First-principles data

When In4NSbPAs [Cm] is calculated with r2SCAN, the conventional cell volume is 405.5 Å³ and the number of atoms in the cell is 16.
When LiFeF3 [Cmc2_1, no. 36] is calculated with r²SCAN+U, the conventional cell volume (Z = 4) is 222.6 Å³.